DFT results

| crystal | symmetry | method | result |
|---|---|---|---|
| AlGa₃PAs₂Sb | Cm | GFN1-xTB (tight binding) | unit-cell volume 386.0 Å³; number of formula units Z 2; volume per atom 24.13 Å³ |
| BiRuIrTeSeS | P2₁ | optB86b-vdW | volume of the conventional unit cell 238.9 Å³; number of atoms in the cell 12; volume per atom 19.91 Å³ |